Simulation summary

Q: What does r2SCAN meta-GGA give for TiV4Ge3 (I4/mcm)?
A: The rigidity modulus is 87 GPa and the Young's modulus E is 211 GPa.

Q: What does r2SCAN+rVV10 give for ZrTiPd (P4/nmm)?
A: The rigidity modulus is 48 GPa and the Young's modulus E is 128 GPa.

Task: estimate the r2SCAN+rVV10 result for CdC2O4·3H2O (P-1, No. 2).
Answer: rigidity modulus 12.8 GPa, Young's modulus E 33.9 GPa, Poisson coefficient 0.32, mass density 2.83 g/cc, bulk modulus −V(∂P/∂V) 28.8 GPa and A^U 2.2

Task: estimate the r2SCAN meta-GGA result for MoFeAl (I4mm).
Answer: rigidity modulus 104 GPa, Young's modulus E 260 GPa, Poisson coefficient 0.25, mass density 7.35 g/cc, bulk modulus −V(∂P/∂V) 173 GPa and A^U 1.1

Q: What does r2SCAN meta-GGA give for Y11Al2Ge8 (I4/mmm)?
A: The rigidity modulus is 44.8 GPa, the Young's modulus E is 112 GPa, the Poisson coefficient is 0.25, the mass density is 5.41 g/cc, the bulk modulus −V(∂P/∂V) is 76.0 GPa and the A^U is 0.17.

Q: What does r2SCAN meta-GGA give for AlFe4Ir2Si (P-4m2, No. 115)?
A: The rigidity modulus is 66.5 GPa, the Young's modulus E is 180 GPa, the Poisson coefficient is 0.35, the mass density is 11 g/cc, the bulk modulus −V(∂P/∂V) is 207 GPa and the A^U is 4.6.

Q: What does r2SCAN meta-GGA give for Ca4CdO5 (C2/m, No. 12)?
A: The rigidity modulus is 76 GPa and the Young's modulus E is 188 GPa.

Task: estimate the r2SCAN meta-GGA result for FeIr6Mn5 (Cmmm, No. 65).
Answer: rigidity modulus 142 GPa and Young's modulus E 352 GPa

Q: What does r2SCAN meta-GGA give for Sc3SeS3 (I4132)?
A: The rigidity modulus is 44.4 GPa, the Young's modulus E is 110 GPa, the Poisson coefficient is 0.24, the mass density is 3.48 g/cc, the bulk modulus −V(∂P/∂V) is 69.5 GPa and the A^U is 0.41.

Task: estimate the r2SCAN+rVV10 result for Cs3F16O2P3 (P-1, No. 2).
Answer: rigidity modulus 10 GPa and Young's modulus E 26 GPa

Task: estimate the r2SCAN meta-GGA result for cubic BaPbO3 (Pm-3m).
Answer: rigidity modulus 71.5 GPa, Young's modulus E 179 GPa, Poisson coefficient 0.25, mass density 8.24 g/cc, bulk modulus −V(∂P/∂V) 121 GPa and A^U 0.11
When it is measured, the density is 8.3 g/cm³ (perovskite).

Task: estimate the r2SCAN meta-GGA result for CrPZr (Pnma, No. 62).
Answer: rigidity modulus 108 GPa, Young's modulus E 261 GPa, Poisson coefficient 0.21, mass density 6.27 g/cc, bulk modulus −V(∂P/∂V) 147 GPa and A^U 0.13

Q: What does r2SCAN+rVV10 give for rhombohedral C60 polymer (C)?
A: The rigidity modulus is 40.7 GPa, the Young's modulus E is 98.2 GPa, the Poisson coefficient is 0.21, the mass density is 2.02 g/cc, the bulk modulus −V(∂P/∂V) is 38.2 GPa and the A^U is 15.
Experiment gives C (cubic, Fd-3m) a bulk modulus of 442 GPa (298 K). Experiment gives C (diamond, Fd-3m) a shear modulus of 530 GPa and a Poisson's ratio of 0.07 (indenter). Experiment gives C (phase not stated) a Young's modulus of 965 GPa (carbon whisker, along fibre axis) and a density of 2.25 g/cm³ (black form).

Q: What does r2SCAN meta-GGA give for HfMoSn (I4mm, No. 107)?
A: The rigidity modulus is 86.2 GPa, the Young's modulus E is 218 GPa, the Poisson coefficient is 0.27, the mass density is 11.3 g/cc, the bulk modulus −V(∂P/∂V) is 156 GPa and the A^U is 0.08.

Q: What does r2SCAN meta-GGA give for Y2MnIr3 (P63/mmc)?
A: The rigidity modulus is 62.4 GPa, the Young's modulus E is 167 GPa, the Poisson coefficient is 0.33, the mass density is 12.6 g/cc, the bulk modulus −V(∂P/∂V) is 168 GPa and the A^U is 0.92.

Task: estimate the r2SCAN+rVV10 result for Rb4KCuO3 (Immm).
Answer: rigidity modulus 8.4 GPa and Young's modulus E 23.2 GPa

Q: What does r2SCAN meta-GGA give for bazirite (BaO9Si3Zr)?
A: The rigidity modulus is 51.1 GPa, the Young's modulus E is 133 GPa, the Poisson coefficient is 0.30, the mass density is 3.78 g/cc, the bulk modulus −V(∂P/∂V) is 109 GPa and the A^U is 0.01.
In the lab, it shows a density of 3.82 g/cm³ (bazirite, natural mineral).

Q: What does r2SCAN meta-GGA give for CsLiO4Zn3 (Cm, No. 8)?
A: The rigidity modulus is 45 GPa and the Young's modulus E is 116 GPa.

Task: estimate the r2SCAN meta-GGA result for Al3Cu2Mg2 (C2/m, No. 12).
Answer: rigidity modulus 50.9 GPa, Young's modulus E 127 GPa, Poisson coefficient 0.25, mass density 3.75 g/cc, bulk modulus −V(∂P/∂V) 82.8 GPa and A^U 0.63

Q: What does r2SCAN meta-GGA give for Co3Al4 (R-3m)?
A: The rigidity modulus is 93.6 GPa, the Young's modulus E is 228 GPa, the Poisson coefficient is 0.22, the mass density is 5.32 g/cc, the bulk modulus −V(∂P/∂V) is 134 GPa and the A^U is 0.14.

Q: What does r2SCAN meta-GGA give for Mg3BiSb (P3m1)?
A: The rigidity modulus is 18 GPa and the Young's modulus E is 47 GPa.

Q: What does r2SCAN+rVV10 give for V3S2 (I4/mmm)?
A: The rigidity modulus is 56.5 GPa, the Young's modulus E is 130 GPa, the Poisson coefficient is 0.15, the mass density is 4.83 g/cc, the bulk modulus −V(∂P/∂V) is 48.7 GPa and the A^U is 3.8.

Q: What does r2SCAN+rVV10 give for CuIn5Se8 (C2, No. 5)?
A: The rigidity modulus is 17.9 GPa, the Young's modulus E is 46.1 GPa, the Poisson coefficient is 0.29, the mass density is 5.49 g/cc, the bulk modulus −V(∂P/∂V) is 35.9 GPa and the A^U is 1.2.

Task: estimate the r2SCAN meta-GGA result for AlSr2Zn7 (P-4m2, No. 115).
Answer: rigidity modulus 27.7 GPa, Young's modulus E 71.4 GPa, Poisson coefficient 0.29, mass density 5.45 g/cc, bulk modulus −V(∂P/∂V) 56.8 GPa and A^U 0.85